Computed values

Q: What does r²SCAN give for GaNSc2Zr (P4/mmm)?
A: The magnitude of C_Q(Zr) is 81.2 MHz, the highest-frequency Zr NQR line is 24.4 MHz, the electric field gradient V_zz at Ga is 0.86 ×10²¹ V/m², the η_Q(Ga) is 0.00, the magnitude of C_Q(Ga) is 3.56 MHz and the highest-frequency Ga NQR line is 1.78 MHz.

Task: estimate the r²SCAN result for GeHf2Zn (P2_1/m).
Answer: magnitude of C_Q(Ge) 9.28 MHz and highest-frequency Ge NQR line 1.49 MHz

Q: What does r²SCAN give for MgRhSrZn (R3m)?
A: The magnitude of C_Q(Zn) is 20.7 MHz and the highest-frequency Zn NQR line is 6.21 MHz.

Q: What does r2SCAN+U give for Rb4NaNi3F12 (Im-3m)?
A: The magnitude of C_Q(Na) is 0.858 MHz, the highest-frequency Na NQR line is 0.429 MHz, the electric field gradient V_zz at Ni is -5.73 ×10²¹ V/m², the η_Q(Ni) is 0.00, the magnitude of C_Q(Ni) is 22.4 MHz and the highest-frequency Ni NQR line is 11.2 MHz.

Q: What does r²SCAN give for Cu2F6Ge (P4_2/mnm)?
A: The magnitude of C_Q(Ge) is 2.18 MHz and the highest-frequency Ge NQR line is 0.362 MHz.

Task: estimate the r²SCAN result for LaNi2Pt (R-3m).
Answer: magnitude of C_Q(Ni) 19.2 MHz and highest-frequency Ni NQR line 9.60 MHz

Task: estimate the r²SCAN result for NbVCo (Imma).
Answer: magnitude of C_Q(V) 1.00 MHz, highest-frequency V NQR line 0.196 MHz, electric field gradient V_zz at Co -1.48 ×10²¹ V/m², η_Q(Co) 0.60, magnitude of C_Q(Co) 15.0 MHz and highest-frequency Co NQR line 3.10 MHz

Q: What does r²SCAN give for B4Ca2Co2Ir3 (Fmmm)?
A: The magnitude of C_Q(Co) is 30.1 MHz, the highest-frequency Co NQR line is 5.87 MHz, the electric field gradient V_zz at B is 0.69 ×10²¹ V/m², the η_Q(B) is 0.55, the magnitude of C_Q(B) is 0.673 MHz and the highest-frequency B NQR line is 0.353 MHz.

Q: What does r²SCAN give for MgPdZnGa2 (P21/m)?
A: The magnitude of C_Q(Pd) is 36.2 MHz, the highest-frequency Pd NQR line is 10.9 MHz, the electric field gradient V_zz at Zn is -1.15 ×10²¹ V/m², the η_Q(Zn) is 0.96, the magnitude of C_Q(Zn) is 3.38 MHz and the highest-frequency Zn NQR line is 0.901 MHz.

Q: What does r2SCAN+rVV10 give for BaAl2Cl8 (P2/c)?
A: The magnitude of C_Q(Al) is 1.51 MHz and the highest-frequency Al NQR line is 0.401 MHz.

Q: What does r²SCAN give for ZrTiRu (Cmcm)?
A: The magnitude of C_Q(Ti) is 15.4 MHz, the highest-frequency Ti NQR line is 3.26 MHz, the electric field gradient V_zz at Ru is -0.30 ×10²¹ V/m², the η_Q(Ru) is 0.12, the magnitude of C_Q(Ru) is 3.28 MHz and the highest-frequency Ru NQR line is 0.982 MHz.

Task: estimate the r²SCAN result for SrMnOS (Cmc21).
Answer: magnitude of C_Q(Mn) 55.5 MHz, highest-frequency Mn NQR line 16.2 MHz, electric field gradient V_zz at O 3.07 ×10²¹ V/m², η_Q(O) 0.57, magnitude of C_Q(O) 1.90 MHz and highest-frequency O NQR line 0.540 MHz

Q: What does r2SCAN+U give for KBaFeO3 (Cmce)?
A: The magnitude of C_Q(Ba) is 42.0 MHz, the highest-frequency Ba NQR line is 23.2 MHz, the electric field gradient V_zz at Fe is 4.58 ×10²¹ V/m² and the η_Q(Fe) is 0.54.

Task: estimate the r2SCAN+rVV10 result for LiC3O3N3H3Cl (R3m).
Answer: magnitude of C_Q(N) 3.32 MHz, highest-frequency N NQR line 2.90 MHz, electric field gradient V_zz at H 2.72 ×10²¹ V/m², η_Q(H) 0.18, magnitude of C_Q(H) 0.188 MHz and highest-frequency H NQR line 0.150 MHz

Q: What does r2SCAN+rVV10 give for CaLa2Te4 (Cmcm)?
A: The magnitude of C_Q(La) is 12.9 MHz and the highest-frequency La NQR line is 2.75 MHz.

Task: estimate the r²SCAN result for Ti5VZn2 (I4/mmm).
Answer: magnitude of C_Q(Zn) 16.0 MHz and highest-frequency Zn NQR line 4.80 MHz

Task: estimate the r²SCAN result for Ga9Hf2Sc (P4/mmm).
Answer: magnitude of C_Q(Hf) 130 MHz and highest-frequency Hf NQR line 27.8 MHz

Task: estimate the r²SCAN result for GePt2Sc (Cmcm).
Answer: magnitude of C_Q(Ge) 23.0 MHz and highest-frequency Ge NQR line 3.55 MHz

Q: What does r2SCAN+U give for O8P2SrV (C2/m)?
A: The magnitude of C_Q(V) is 6.98 MHz, the highest-frequency V NQR line is 1.34 MHz, the electric field gradient V_zz at P is -2.92 ×10²¹ V/m² and the η_Q(P) is 0.73.

Task: estimate the r²SCAN result for Zr6NiZn2 (P-62m).
Answer: magnitude of C_Q(Zn) 18.9 MHz and highest-frequency Zn NQR line 5.67 MHz

Q: What does r²SCAN give for CaSc2S4 (Cmcm)?
A: The magnitude of C_Q(Sc) is 11.0 MHz and the highest-frequency Sc NQR line is 2.33 MHz.

Q: What does r2SCAN+rVV10 give for C12H17BO4S (P-1)?
A: The magnitude of C_Q(S) is 28.1 MHz and the highest-frequency S NQR line is 15.1 MHz.

Q: What does r2SCAN+rVV10 give for NiMnSnSe3 (P21/m)?
A: The magnitude of C_Q(Mn) is 10.3 MHz, the highest-frequency Mn NQR line is 2.78 MHz, the electric field gradient V_zz at Sn is -18.6 ×10²¹ V/m² and the η_Q(Sn) is 0.02.

Task: estimate the r²SCAN result for Co6ScSn6 (P6/mmm).
Answer: magnitude of C_Q(Co) 56.8 MHz and highest-frequency Co NQR line 11.1 MHz